Simulation summary

Within r2SCAN+rVV10, monoclinic IrNiTe4 (space group P2/m, #10) is found to have a cell volume (Z = 1) of 142.0 Å³.
Within r2SCAN, trigonal OsTaC (space group P3m1, #156) is found to have a unit cell volume (3 atoms) of 38.70 Å³ and a volume per atom of 12.90 Å³.
monoclinic silica (space group Cc, #9) was studied in PBEsol, where its unit-cell volume (24 atoms) equals 368.9 Å³ and its volume per atom equals 15.37 Å³.
Within r2SCAN, BaGdFe3B3F (space group P4/nmm) is found to have a unit cell volume (18 atoms) of 252.9 Å³.
Within WC, trigonal MoZrC (space group P31m, #157) is found to have a unit cell volume (9 atoms) of 126.4 Å³ and a volume per atom of 14.04 Å³.
Within r2SCAN, monoclinic Cu3CoY4 (space group Pm, #6) is found to have a unit cell volume of 169.7 Å³ and a number of formula units Z of 1.
Within PET-OMat-S (machine-learned potential), rutile TiO2 (space group P42/mnm) is found to have a cell volume V (Z = 2) of 64.21 Å³.
Within r2SCAN, monoclinic Sn2Li2NaCsS4 (space group Cm, #8) is found to have a cell volume of 551.3 Å³ and a number of atoms in the cell of 20.
monoclinic Eu2LiSi3 (space group C2/m, #12) was studied in r2SCAN, where its unit cell volume equals 520.1 Å³ and its number of formula units Z equals 4.
Within r2SCAN, monoclinic Ti4Si2SnPb (space group P2/m, #10) is found to have a cell volume V (8 atoms) of 152.5 Å³ and a volume per atom of 19.07 Å³.
Within r2SCAN+D3(BJ)+SOC, orthorhombic RuTa3 (space group Immm, #71) is found to have a unit cell volume of 132.4 Å³, a number of atoms in the cell of 8 and a volume per atom of 16.55 Å³.
orthorhombic AlCo2Y (space group Pmma, #51) was studied in r2SCAN, where its unit cell volume equals 134.0 Å³, its number of formula units Z equals 2 and its volume per atom equals 16.75 Å³.